Simulation summary

DFT-PBEsol gives L12 MnPt3 [Pm-3m] a calculated band gap of 0.00 eV.

r²SCAN + spin-orbit coupling gives the titanium sulfide TiS5 [Cmcm, no. 63] (remark: The undoped crystal's own electrons and holes change the coefficient by 10 μV/K or more up to 10¹⁹ per cm³ at 300 K, up to 10¹⁹ at 600 K and up to 10²⁰ at 900 K, and the second set's often at heavier doping and lower temperature too. Those values, of which some even have their sign reversed, hang on the gap, and on giving electrons and holes the same relaxation time. r2SCAN usually makes a gap too narrow. HSE06 gives these bands a gap of 0.06 eV) a undoped conductivity over relaxation time (c, 300 K) of 2.9 ×10¹⁸ per Ω m s, a undoped conductivity over relaxation time (c, 600 K) of 7.8 ×10¹⁸ per Ω m s and a undoped conductivity over relaxation time (c, 900 K) of 13 ×10¹⁸ per Ω m s.

r²SCAN+rVV10 gives SnO (001) grown on CaMnO3 (010) a work of separation of 0.90 J/m², a shortest distance across of 2.65 Å and an interface dipole of -2.37 eV.

r²SCAN+U predicts that the nickel gallium chromium oxide NiGa2CrO6 [C2/c, no. 15] (600 K) has a lattice thermal conductivity (a) of 6.9 W/(m K), a lattice thermal conductivity (b) of 7.1 W/(m K) and a lattice thermal conductivity (c) of 11 W/(m K).